First-principles data

Within GGA-PBEsol, NaGaSbH (P3m1) is found to have a unit cell volume (Z = 1) of 84.25 Å³.